Simulation summary

Ag2Al2Se3S (space group C2) | r²SCAN | powder d_eff 7.53 pm/V | largest nonlinear optical coefficient d with fundamental and second harmonic polarised in the same direction 10.6 pm/V | Miller's delta 0.064 pm/V
gamma-SnF2 (space group P41212) | r²SCAN | powder d_eff 0.00 pm/V | largest nonlinear optical coefficient d with fundamental and second harmonic polarised in the same direction 0.00 pm/V
LaMoO₄Br (space group Pc, monoclinic) | r²SCAN | powder d_eff 1.12 pm/V | largest nonlinear optical coefficient d with fundamental and second harmonic polarised in the same direction 1.51 pm/V | Miller's delta 0.029 pm/V